Within DFT-LDA, anticotunnite Li2O is found to have a unit-cell volume (Z = 4) of 86.22 Å³. Within r2SCAN meta-GGA, trigonal ThAg2As2 (#164) is found to have a unit-cell volume (5 atoms) of 114.2 Å³. Within HSE06 hybrid DFT, tetragonal BaSr2InO (#123) is found to have a unit-cell volume of 150.1 Å³, a number of atoms in the cell of 5 and a volume per atom of 30.03 Å³. Within PET-OMAD-S (machine-learned potential), wurtzite Si0.5Ge0.5 (#186) is found to have a unit-cell volume of 84.76 Å³ and a number of atoms in the cell of 4. Within HSE06 hybrid DFT, orthorhombic HfTa3C4 (#65) is found to have a unit-cell volume (16 atoms) of 181.0 Å³. Within OFR2, hexagonal BaSn2 (#191) is found to have a unit-cell volume of 103.2 Å³ and a number of formula units Z of 1. trigonal InAl2As3 (#156) was studied in PET-MAD-S 1.6 (machine-learned potential), where its unit-cell volume (6 atoms) equals 148.1 Å³. PtSi (Cmcm) was studied in optB88-vdW, where its unit-cell volume equals 131.5 Å³ and its number of atoms in the cell equals 8. Within HSE06 hybrid DFT, monoclinic InGa3O6 (#8) is found to have a unit-cell volume of 235.4 Å³ and a number of formula units Z of 2. Rb2K2CdBi2 (R-3m) was studied in r2SCAN meta-GGA, where its unit-cell volume (hexagonal axes, Z = 3) equals 1037 Å³. monoclinic CsRbK2Cl4 (#10) was studied in HSE06 hybrid DFT, where its unit-cell volume equals 287.8 Å³, its number of formula units Z equals 1 and its volume per atom equals 35.98 Å³. Within r2SCAN meta-GGA, orthorhombic CaLaSnSbO7 (#74) is found to have a unit-cell volume of 587.0 Å³, a number of atoms in the cell of 44 and a volume per atom of 13.34 Å³. monoclinic ordered PbSnSTe0.5Se0.5 (#12) was studied in GGA-PBEsol, where its unit-cell volume (32 atoms) equals 863.0 Å³. trigonal TlSnAs (#156) was studied in r2SCAN meta-GGA, where its unit-cell volume (Z = 1) equals 86.55 Å³. tetragonal Y2PSe (#123) was studied in r2SCAN+rVV10, where its unit-cell volume (4 atoms) equals 92.24 Å³ and its volume per atom equals 23.06 Å³. Within GGA-PBE, monoclinic RuRhAl2 (#6) is found to have a unit-cell volume (12 atoms) of 162.8 Å³. TaMoO (P21) was studied in r2SCAN meta-GGA, where its unit-cell volume (Z = 26) equals 1083 Å³. hexagonal HfNbCSb (#186) was studied in HSE06 hybrid DFT, where its unit-cell volume equals 131.6 Å³ and its number of formula units Z equals 2. monoclinic GeSi2N4 (#11) was studied in PET-OMAD-S (machine-learned potential), where its unit-cell volume (14 atoms) equals 155.2 Å³. cubic BeZn3Te4 (#215) was studied in r2SCAN meta-GGA, where its unit-cell volume equals 216.2 Å³ and its number of formula units Z equals 1. hexagonal Hf4InGeN2 (#187) was studied in r2SCAN meta-GGA, where its unit-cell volume (Z = 1) equals 127.6 Å³. cubic La3Pt3As4 (#220) was studied in PET-MAD-S 1.6 (machine-learned potential), where its unit-cell volume equals 886.1 Å³, its number of atoms in the cell equals 40 and its volume per atom equals 22.15 Å³. tetragonal Y2ZnSi2 (#127) was studied in r2SCAN meta-GGA, where its unit-cell volume (Z = 2) equals 203.1 Å³. Within r2SCAN meta-GGA, Sc5In2Sb (I4/mcm) is found to have a unit-cell volume (32 atoms) of 749.1 Å³. rhombohedral ordered Ba0.5Sr0.5SeO3 (#148) was studied in rMS-RPBEl, where its unit-cell volume (hexagonal axes) equals 580.8 Å³, its number of atoms in the cell equals 30 and its volume per atom equals 19.36 Å³. tetragonal LaCd2SnGe (#107) was studied in GGA-PBEsol, where its unit-cell volume (Z = 2) equals 241.7 Å³. Within PET-OMat-S (machine-learned potential), trigonal CdSnZnSe3 (#156) is found to have a unit-cell volume (6 atoms) of 141.4 Å³. Within r2SCAN+rVV10, orthorhombic Ba2Pt3 (#64) is found to have a unit-cell volume of 495.2 Å³, a number of formula units Z of 4 and a volume per atom of 24.76 Å³. Within r2SCAN meta-GGA, trigonal ordered Cd1.5Hg0.5MnTe3 (#156) (remark: not the ground state) is found to have a unit-cell volume (12 atoms) of 410.4 Å³. Within r2SCAN meta-GGA, Zr3Be5Zn (P-62m) is found to have a unit-cell volume of 128.0 Å³ and a number of atoms in the cell of 9. Within r2SCAN meta-GGA, tetragonal FePd9Ag2 (#123) is found to have a unit-cell volume of 181.2 Å³ and a number of atoms in the cell of 12. Within r2SCAN+SOC, monoclinic Ga2B2AsBi3 (#5) is found to have a unit-cell volume (Z = 2) of 377.7 Å³ and a volume per atom of 23.61 Å³.